Calculated properties

Formula & Space group & Case & Method & Result \\
\hline
Fe$_{6}$Sn & R$\bar{3}$m & - & r2SCAN & largest atomic moment 2.83 μB; magnetisation 2.01 T; size of the spin polarisation at Fermi level 26 %; lead of parallel spins over the best other order 48 meV per magnetic atom \\
Ti8ON4 & P-4m2 & - & r²SCAN+DMFT at 600 K with no U on the anions, paramagnetic, from the conductivity under 0.5 eV & plasma energy of the conductivity under 0.5 eV by DMFT 3.96 eV \\
Cu$_{2}$Mg$_{0.5}$Mn$_{0.5}$SiSe$_{4}$ & Pmn2$_{1}$ & randomly mixed alloy & r2SCAN & volume 22 Å³/atom \\
Fr$_{2}$NiF$_{5}$ & P4/mmm & - & r²SCAN+U & volume 22 Å³/atom \\
LiPtIn$_{2}$ & Fm$\bar{3}$m & - & r²SCAN+rVV10 & density of states within about 0.2 eV of the Fermi level 0.225 states/eV per atom; mean Fermi velocity 12.07 10⁵ m/s \\
V$_{5}$Pd & Cmmm & - & PBEsol & volume 13 Å³/atom \\
antifluorite Be$_{2}$C & - & at T = 600 K & r2SCAN & lattice thermal conductivity 45 W/(m K); isotopically pure lattice thermal conductivity 45 W/(m K); lattice thermal conductivity in 100 nm grains 36 W/(m K); lattice thermal diffusivity 8.8 mm²/s; isochoric heat capacity 5.09 MJ/(m³ K); heat capacity weighted anharmonic linewidth percent of frequency 1.3 \\
BaTiTeO6 & P312 & holes & r²SCAN + SOC & Seebeck coefficient at 600 K (doping 1e+18 per cm³) 790 μV/K; Seebeck coefficient at 600 K (doping 1e+19 per cm³) 592 μV/K; Seebeck coefficient at 600 K (doping 1e+20 per cm³) 394 μV/K; Seebeck coefficient at 600 K (doping 1e+21 per cm³) 201 μV/K \\